Crystal; Symmetry; Method; Result
CaPd2Zn2; I4/mmm; DFT (r2SCAN); "calcium electric field gradient (Vzz) -1.63 ×10²¹ V/m²; quadrupole asymmetry parameter for calcium 0.00; modulus of the calcium nuclear quadrupole coupling e²Qq/h 1.61 MHz; position of the highest-frequency peak in the calcium NQR spectrum 0.345 MHz; palladium electric field gradient (Vzz) 6.32 ×10²¹ V/m²; quadrupole asymmetry parameter for palladium 0.00"
Sr2Sc4As3O2; I4/mmm; DFT (r2SCAN); "strontium electric field gradient (Vzz) -0.94 ×10²¹ V/m²; quadrupole asymmetry parameter for strontium 0.00; modulus of the strontium nuclear quadrupole coupling e²Qq/h 6.92 MHz; position of the highest-frequency peak in the strontium NQR spectrum 1.15 MHz; scandium electric field gradient (Vzz) -4.48 ×10²¹ V/m²; quadrupole asymmetry parameter for scandium 0.68"
Y3WO7; Cmcm; r²SCAN+U; "tungsten electric field gradient (Vzz) -14.6 ×10²¹ V/m²; quadrupole asymmetry parameter for tungsten 0.52"
VMoPd4; Pmmm; DFT (r2SCAN); "vanadium electric field gradient (Vzz) 2.87 ×10²¹ V/m²; quadrupole asymmetry parameter for vanadium 0.27; modulus of the vanadium nuclear quadrupole coupling e²Qq/h 3.61 MHz; position of the highest-frequency peak in the vanadium NQR spectrum 0.768 MHz; molybdenum electric field gradient (Vzz) -2.23 ×10²¹ V/m²; quadrupole asymmetry parameter for molybdenum 0.34"
Ba8PdN2; C2/m; r²SCAN+rVV10; "nitrogen electric field gradient (Vzz) -0.69 ×10²¹ V/m²; quadrupole asymmetry parameter for nitrogen 0.75; modulus of the nitrogen nuclear quadrupole coupling e²Qq/h 0.340 MHz; position of the highest-frequency peak in the nitrogen NQR spectrum 0.319 MHz"
YAgF4; Cmmm; DFT (r2SCAN); "silver electric field gradient (Vzz) 4.26 ×10²¹ V/m²; quadrupole asymmetry parameter for silver 0.40; yttrium electric field gradient (Vzz) 13.5 ×10²¹ V/m²; quadrupole asymmetry parameter for yttrium 0.36"
quadruple perovskite CeCu3Mn4O12; -; r²SCAN+U; "cerium electric field gradient (Vzz) 0.00 ×10²¹ V/m²; copper electric field gradient (Vzz) -5.82 ×10²¹ V/m²; quadrupole asymmetry parameter for copper 0.41; modulus of the copper nuclear quadrupole coupling e²Qq/h 31.0 MHz; position of the highest-frequency peak in the copper NQR spectrum 15.9 MHz; manganese electric field gradient (Vzz) -0.99 ×10²¹ V/m²"
SrCaSn3; Cmcm; DFT (r2SCAN); "strontium electric field gradient (Vzz) -2.94 ×10²¹ V/m²; quadrupole asymmetry parameter for strontium 0.31; modulus of the strontium nuclear quadrupole coupling e²Qq/h 21.7 MHz; position of the highest-frequency peak in the strontium NQR spectrum 3.58 MHz; calcium electric field gradient (Vzz) 0.56 ×10²¹ V/m²; quadrupole asymmetry parameter for calcium 0.59"
Sc4Cu3Ag; P4/mmm; DFT (r2SCAN); "silver electric field gradient (Vzz) -2.18 ×10²¹ V/m²; quadrupole asymmetry parameter for silver 0.00"
Cs3KH4; Cmmm; r²SCAN+rVV10; "potassium electric field gradient (Vzz) 0.54 ×10²¹ V/m²; quadrupole asymmetry parameter for potassium 0.79; modulus of the potassium nuclear quadrupole coupling e²Qq/h 0.791 MHz; position of the highest-frequency peak in the potassium NQR spectrum 0.435 MHz"
Mg3RuRh2In3; P-62m; DFT (r2SCAN); "magnesium electric field gradient (Vzz) -0.75 ×10²¹ V/m²; quadrupole asymmetry parameter for magnesium 0.23; modulus of the magnesium nuclear quadrupole coupling e²Qq/h 3.61 MHz; position of the highest-frequency peak in the magnesium NQR spectrum 1.07 MHz; ruthenium electric field gradient (Vzz) -4.94 ×10²¹ V/m²; quadrupole asymmetry parameter for ruthenium 0.00"
Sr2ZrWO6; P-1; r²SCAN+U; "strontium electric field gradient (Vzz) -4.11 ×10²¹ V/m²; quadrupole asymmetry parameter for strontium 0.23; modulus of the strontium nuclear quadrupole coupling e²Qq/h 30.3 MHz; position of the highest-frequency peak in the strontium NQR spectrum 5.04 MHz; zirconium electric field gradient (Vzz) -2.42 ×10²¹ V/m²; quadrupole asymmetry parameter for zirconium 0.03"
CaMgIn4; Immm; DFT (r2SCAN); "calcium electric field gradient (Vzz) 0.79 ×10²¹ V/m²; quadrupole asymmetry parameter for calcium 0.50; modulus of the calcium nuclear quadrupole coupling e²Qq/h 0.783 MHz; position of the highest-frequency peak in the calcium NQR spectrum 0.163 MHz; magnesium electric field gradient (Vzz) 1.03 ×10²¹ V/m²; quadrupole asymmetry parameter for magnesium 0.85"
CsIn2PuCl6; C2; r²SCAN+U; "cesium electric field gradient (Vzz) -8.30 ×10²¹ V/m²; quadrupole asymmetry parameter for cesium 0.01; modulus of the cesium nuclear quadrupole coupling e²Qq/h 0.689 MHz; position of the highest-frequency peak in the cesium NQR spectrum 0.148 MHz; indium electric field gradient (Vzz) -7.32 ×10²¹ V/m²; quadrupole asymmetry parameter for indium 0.10"
ilmenite cadmium titanate; -; DFT (r2SCAN); "cadmium electric field gradient (Vzz) 2.29 ×10²¹ V/m²; quadrupole asymmetry parameter for cadmium 0.00; titanium electric field gradient (Vzz) 2.16 ×10²¹ V/m²; quadrupole asymmetry parameter for titanium 0.00; modulus of the titanium nuclear quadrupole coupling e²Qq/h 12.9 MHz; position of the highest-frequency peak in the titanium NQR spectrum 2.76 MHz"
Sr2AgIn3Al4; P-4m2; DFT (r2SCAN); "strontium electric field gradient (Vzz) -1.68 ×10²¹ V/m²; quadrupole asymmetry parameter for strontium 0.97; modulus of the strontium nuclear quadrupole coupling e²Qq/h 12.4 MHz; position of the highest-frequency peak in the strontium NQR spectrum 1.89 MHz; silver electric field gradient (Vzz) -5.46 ×10²¹ V/m²; quadrupole asymmetry parameter for silver 0.00"
SrLa2MgRh; P4/mmm; DFT (r2SCAN); "rhodium electric field gradient (Vzz) -23.0 ×10²¹ V/m²; quadrupole asymmetry parameter for rhodium 0.00"
Cs2IrCl2F4; I4/mmm; r²SCAN+rVV10; "cesium electric field gradient (Vzz) 9.04 ×10²¹ V/m²; quadrupole asymmetry parameter for cesium 0.00; modulus of the cesium nuclear quadrupole coupling e²Qq/h 0.749 MHz; position of the highest-frequency peak in the cesium NQR spectrum 0.161 MHz; chlorine electric field gradient (Vzz) 21.5 ×10²¹ V/m²; quadrupole asymmetry parameter for chlorine 0.00"
RbSnIO6; P6322; DFT (r2SCAN); "rubidium electric field gradient (Vzz) -5.95 ×10²¹ V/m²; quadrupole asymmetry parameter for rubidium 0.00; modulus of the rubidium nuclear quadrupole coupling e²Qq/h 19.2 MHz; position of the highest-frequency peak in the rubidium NQR spectrum 9.61 MHz; tin electric field gradient (Vzz) 6.74 ×10²¹ V/m²; quadrupole asymmetry parameter for tin 0.00"
ScCo4In; F-43m; DFT (r2SCAN); "scandium electric field gradient (Vzz) 0.00 ×10²¹ V/m²; cobalt electric field gradient (Vzz) -2.96 ×10²¹ V/m²; quadrupole asymmetry parameter for cobalt 0.00; modulus of the cobalt nuclear quadrupole coupling e²Qq/h 30.0 MHz; position of the highest-frequency peak in the cobalt NQR spectrum 6.44 MHz; indium electric field gradient (Vzz) 0.00 ×10²¹ V/m²"
CuMn4GaSe8; F-43m; DFT (r2SCAN); "copper electric field gradient (Vzz) 0.00 ×10²¹ V/m²; manganese electric field gradient (Vzz) 0.50 ×10²¹ V/m²; quadrupole asymmetry parameter for manganese 0.00; modulus of the manganese nuclear quadrupole coupling e²Qq/h 3.98 MHz; position of the highest-frequency peak in the manganese NQR spectrum 1.19 MHz; gallium electric field gradient (Vzz) 0.00 ×10²¹ V/m²"
Sr2P4O12·6H2O; P-1; DFT (r2SCAN); "strontium electric field gradient (Vzz) 2.60 ×10²¹ V/m²; quadrupole asymmetry parameter for strontium 0.11; modulus of the strontium nuclear quadrupole coupling e²Qq/h 19.2 MHz; position of the highest-frequency peak in the strontium NQR spectrum 3.19 MHz"
Hf2Ti4Ga3C3; C2/c; DFT (r2SCAN); "hafnium electric field gradient (Vzz) 11.2 ×10²¹ V/m²; quadrupole asymmetry parameter for hafnium 0.01; modulus of the hafnium nuclear quadrupole coupling e²Qq/h 916 MHz; position of the highest-frequency peak in the hafnium NQR spectrum 196 MHz"
Cu5O2(SeO3)2Cl2; P21/c; r²SCAN+U; "selenium electric field gradient (Vzz) -37.3 ×10²¹ V/m²; quadrupole asymmetry parameter for selenium 0.13; chlorine electric field gradient (Vzz) 11.1 ×10²¹ V/m²; quadrupole asymmetry parameter for chlorine 0.47; modulus of the chlorine nuclear quadrupole coupling e²Qq/h 21.9 MHz; position of the highest-frequency peak in the chlorine NQR spectrum 11.3 MHz"